DFT results

Calculations on Ca₂Ir₄AlGe₃ [P4̄m2] with r2SCAN yield a lightness (L*) of 77, a CIELAB red-green coordinate a* of 5, a CIELAB b* of 0.00 and a C*_ab of 5. With r2SCAN, we obtain for ScMgZr₂C [P4/mmm] a lightness (L*) of 75, a CIELAB red-green coordinate a* of -4, a CIELAB b* of 2 and a C*_ab of 5. Calculations on NiPt₃ [Pmm2] with r2SCAN yield a lightness (L*) of 86, a CIELAB red-green coordinate a* of 1, a CIELAB b* of 5 and a C*_ab of 5. Calculations on SrIrPdGaSn [P4/nmm] with r2SCAN yield a lightness (L*) of 80, a CIELAB red-green coordinate a* of 0.00, a CIELAB b* of 9 and a C*_ab of 9. With r2SCAN, we obtain for Ba₂Pd₃Sn [R3̄m] a lightness (L*) of 71, a CIELAB red-green coordinate a* of -1, a CIELAB b* of 2 and a C*_ab of 2. With r2SCAN, we obtain for ScTiPd₄Al₂ [P4/mmm] a lightness (L*) of 74, a CIELAB red-green coordinate a* of 1, a CIELAB b* of 9 and a C*_ab of 9. With r2SCAN, we obtain for Hf2Ru3Sn [P4/mmm] a lightness (L*) of 74, a CIELAB red-green coordinate a* of 1, a CIELAB b* of -3 and a C*_ab of 3. With r2SCAN, we obtain for Sr₂Pd₂Ga [Immm] a lightness (L*) of 79, a CIELAB red-green coordinate a* of -4, a CIELAB b* of 11 and a C*_ab of 12. Calculations on CaAu₂Zn₆ [P4/mmm] with r2SCAN yield a lightness (L*) of 86, a CIELAB red-green coordinate a* of 11, a CIELAB b* of -4 and a C*_ab of 12. With r2SCAN, we obtain for Y₂MnCoSi₂ [P4̄m2] a lightness (L*) of 73, a CIELAB red-green coordinate a* of 1, a CIELAB b* of 7 and a C*_ab of 7. Calculations on Ba2PdAu6Si [R-3m] with r2SCAN yield a lightness (L*) of 76, a CIELAB red-green coordinate a* of 3, a CIELAB b* of 2 and a C*_ab of 4. Calculations on Mn₃Ni₉Ga₃Al [Pm3̄m] with r2SCAN yield a lightness (L*) of 76, a CIELAB red-green coordinate a* of -2, a CIELAB b* of 3 and a C*_ab of 3. With r2SCAN, we obtain for Hf3NiPd2Al3 [P-62m] a lightness (L*) of 79, a CIELAB red-green coordinate a* of 0.00, a CIELAB b* of 3 and a C*_ab of 3. Calculations on CaPt3As [P4/nmm] with r2SCAN yield a lightness (L*) of 80, a CIELAB red-green coordinate a* of 0.00, a CIELAB b* of 2 and a C*_ab of 2. With r2SCAN, we obtain for Y₂W₂Si₂C [C2/m] a lightness (L*) of 74, a CIELAB red-green coordinate a* of -2, a CIELAB b* of 1 and a C*_ab of 2. With r2SCAN, we obtain for AgAu₅Si [P4/mmm] a lightness (L*) of 88, a CIELAB red-green coordinate a* of 0.00, a CIELAB b* of 14 and a C*_ab of 14. With r2SCAN, we obtain for Y6GeSe3S2 [C2/m] a lightness (L*) of 52, a CIELAB red-green coordinate a* of -4, a CIELAB b* of -5 and a C*_ab of 6. Calculations on Pd₅AlGe [P4/mmm] with r2SCAN yield a lightness (L*) of 84, a CIELAB red-green coordinate a* of -1, a CIELAB b* of 3 and a C*_ab of 3. Calculations on Ca₂IrAg [P4/mmm] with r2SCAN yield a lightness (L*) of 86, a CIELAB red-green coordinate a* of 2, a CIELAB b* of 9 and a C*_ab of 10. With r²SCAN+rVV10, we obtain for LiPb₂SbSe₄ [Imma] a lightness (L*) of 79, a CIELAB red-green coordinate a* of 0.00, a CIELAB b* of 0.00 and a C*_ab of 0.00. Calculations on Ca₂MgPt₄Ga₃ [P4̄m2] with r2SCAN yield a lightness (L*) of 83, a CIELAB red-green coordinate a* of -3, a CIELAB b* of 9 and a C*_ab of 10. Calculations on NaPbBi [Cmc21] with r²SCAN+rVV10 yield a lightness (L*) of 80, a CIELAB red-green coordinate a* of -1, a CIELAB b* of -5 and a C*_ab of 5. Calculations on PtCu₆Au₅ [Immm] with r2SCAN yield a lightness (L*) of 83, a CIELAB red-green coordinate a* of 0.00, a CIELAB b* of 9 and a C*_ab of 9. Calculations on Sr2Au9Bi [R-3m] with r2SCAN yield a lightness (L*) of 81, a CIELAB red-green coordinate a* of 4, a CIELAB b* of 3 and a C*_ab of 5.